First-principles data

HSE06 + SOC gives mobile holes (h⁺) in κ-AlF3 a Seebeck coefficient at 300 K (doping 1e+18 per cm³) of 754 μV/K, a Seebeck coefficient at 300 K (doping 1e+19 per cm³) of 556 μV/K, a Seebeck coefficient at 300 K (doping 1e+20 per cm³) of 358 μV/K and a Seebeck coefficient at 300 K (doping 1e+21 per cm³) of 164 μV/K. HSE06 + SOC predicts that mobile holes (h⁺) in Zn3CdSe4 (space group P-4m2) has a Seebeck coefficient at 300 K (doping 1e+18 per cm³) of 469 μV/K, a Seebeck coefficient at 300 K (doping 1e+19 per cm³) of 284 μV/K and a Seebeck coefficient at 300 K (doping 1e+20 per cm³) of 136 μV/K. HSE06 + SOC gives holes in anti-CdCl2-type Cs2O (space group R-3m) a Seebeck coefficient at 300 K (doping 1e+18 per cm³) of 704 μV/K, a Seebeck coefficient at 300 K (doping 1e+19 per cm³) of 506 μV/K, a Seebeck coefficient at 300 K (doping 1e+20 per cm³) of 312 μV/K and a Seebeck coefficient at 300 K (doping 1e+21 per cm³) of 144 μV/K. r2SCAN + SOC gives mobile holes (h⁺) in half-Heusler IrTiAs (remark: The undoped crystal's own electrons and holes change the coefficient by 10 μV/K or more up to 10¹⁸ per cm³ at 900 K, and the second set's often at heavier doping and lower temperature too. Those values hang on the gap, and on giving electrons and holes the same relaxation time. r2SCAN usually makes a gap too narrow. HSE06 gives these bands a gap of 1.42 eV) a Seebeck coefficient at 300 K (doping 1e+18 per cm³) of 525 μV/K, a Seebeck coefficient at 300 K (doping 1e+19 per cm³) of 329 μV/K, a Seebeck coefficient at 300 K (doping 1e+20 per cm³) of 152 μV/K and a Seebeck coefficient at 300 K (doping 1e+21 per cm³) of 55 μV/K. r2SCAN + SOC gives mobile holes (h⁺) in TaGaSr2O6 (space group I4/m) a Seebeck coefficient at 300 K (doping 1e+18 per cm³) of 724 μV/K, a Seebeck coefficient at 300 K (doping 1e+19 per cm³) of 525 μV/K, a Seebeck coefficient at 300 K (doping 1e+20 per cm³) of 328 μV/K and a Seebeck coefficient at 300 K (doping 1e+21 per cm³) of 142 μV/K. r2SCAN + SOC gives n-type carriers in VInO4 (space group I41/amd) a Seebeck coefficient at 300 K (doping 1e+18 per cm³) of -675 μV/K, a Seebeck coefficient at 300 K (doping 1e+19 per cm³) of -477 μV/K, a Seebeck coefficient at 300 K (doping 1e+20 per cm³) of -280 μV/K and a Seebeck coefficient at 300 K (doping 1e+21 per cm³) of -102 μV/K. HSE06 + SOC gives mobile holes (h⁺) in AlPt5P (space group P4/mmm) a Seebeck coefficient at 300 K (doping 1e+18 per cm³) of 0 μV/K, a Seebeck coefficient at 300 K (doping 1e+19 per cm³) of 0 μV/K, a Seebeck coefficient at 300 K (doping 1e+20 per cm³) of 1 μV/K and a Seebeck coefficient at 300 K (doping 1e+21 per cm³) of 6 μV/K. r2SCAN + SOC predicts that n-type carriers in BiSb3Te6 (space group Cm) (remark: The undoped crystal's own electrons and holes change the coefficient by 10 μV/K or more up to 10¹⁸ per cm³ at 300 K, up to 10¹⁹ at 600 K and up to 10²⁰ at 900 K, and the second set's often at heavier doping and lower temperature too. Those values, of which some even have their sign reversed, hang on the gap, and on giving electrons and holes the same relaxation time. r2SCAN usually makes a gap too narrow. HSE06 gives these bands a gap of 0.12 eV) has a Seebeck coefficient at 300 K (doping 1e+18 per cm³) of -89 μV/K, a Seebeck coefficient at 300 K (doping 1e+19 per cm³) of -188 μV/K, a Seebeck coefficient at 300 K (doping 1e+20 per cm³) of -56 μV/K and a Seebeck coefficient at 300 K (doping 1e+21 per cm³) of -34 μV/K.